DFT results

NaSn(HPO4)F (P21/c) was studied in the RPA on parting layers (on PBEsol's orbitals, with r2SCAN+rVV10's spacing and relaxation), where its E_exf (RPA) equals 25.3 meV/Å².